Computed values

1. K₂NaBi (space group F-43m), keeping the K₂NaSb lattice: PBE0-1/3 calculated minimum direct band gap 1.795 eV
2. Hf₂SnS₅Se (space group P3m1): HSE06+D3(BJ) calculated minimum direct band gap 2.248 eV, median energy of optical transitions 5.969 eV
3. Cd₂Mg₅Te₇ (space group R3m): HSE06 calculated minimum direct band gap 2.521 eV
4. ordered Mg₀.₅Cd₀.₅S (010) (space group Pna2₁), t_film = 4.1 Å: r2SCAN calculated minimum direct band gap 3.433 eV
5. PAt₃ (space group R-3), (0001) biaxial strain, ε = -0.75%: rev-vdW-DF2 calculated minimum direct band gap 1.321 eV
6. ordered In₀.₂₅Al₀.₇₅P₀.₂₅As₀.₇₅ (space group Pmm2), uniaxial strain ∥ [001]: -1.6%: DD-RSH-CAM calculated minimum direct band gap 1.996 eV
7. ordered Hf₀.₅Ti₀.₅O₂ (space group P2/c), keeping the HfZrO₄ lattice: PBEsol calculated minimum direct band gap 2.665 eV
8. NaLiSnTeO₆ (space group R3): DD-PBE0 calculated minimum direct band gap 6.083 eV, median energy of optical transitions 12.85 eV
9. ottemannite tin sesquisulfide, (001) biaxial strain, ε = -1.5%: DD-RSH-CAM+SOC calculated minimum direct band gap 1.485 eV
10. In₃GaAl₃P₇ (space group R3m), (0001) biaxial strain, ε = -2%: AM05 calculated minimum direct band gap 1.337 eV
11. NaZnCl₃ (space group R-3): HSE06 calculated minimum direct band gap 5.672 eV
12. MgCd₂S₂Se (space group I-4m2): HSE06 calculated minimum direct band gap 2.438 eV
13. C₈H₂Cl₄O₄ (space group C2/m), at 4.5 gigapascals: LDA calculated minimum direct band gap 3.239 eV
14. Al₂O₃ (aluminum oxide) (space group R3m), keeping the Ga₂O₃ lattice: PBEsol+D3(BJ) calculated minimum direct band gap 3.100 eV [experimental value: unstrained Al2O3 (α, R-3c): band gap 8.7 eV (single crystal)]
15. Ti6CSb2 (space group Fm-3m), (101) surface, 4.8 Å film: HSE06 (remark: doubtful) calculated minimum direct band gap 0.229 eV
16. YGaF₆ (space group Fm-3m), +2% (001) biaxial strain, out-of-plane dimension fixed: DD-r2SCANH calculated minimum direct band gap 12.82 eV
17. GaAl₂As₃ (space group Imm2), at 4 gigapascals: B3PW91 calculated minimum direct band gap 2.859 eV
18. ordered MgGe₀.₅Sn₁.₅O₃ (space group Cm): HSE06 calculated minimum direct band gap 2.472 eV, hole effective mass (harmonic mean over directions) 1.308 m_0
19. ordered AgAlSeTe₀.₅S₀.₅ (space group P1), at 4 gigapascals: PBEsol calculated minimum direct band gap 1.382 eV
20. RbYS2 (space group R-3m), on the lattice of CsYS2: LMBJ calculated minimum direct band gap 3.996 eV
21. BaCdO2 (space group P4/nmm): PBEsol+D3(BJ) calculated minimum direct band gap 1.791 eV
22. Ag2SiO3 (space group P212121): r2SCANh calculated minimum direct band gap 1.767 eV
23. CaAgSb (space group P63mc): PBEsol (remark: doubtful: the gap is so narrow that the bands may be crossed or inverted) calculated minimum direct band gap 0.498 eV
24. Ti₂HgCl₄ (space group C2/m), at 1 gigapascals: HISS+SOC calculated minimum direct band gap 0.967 eV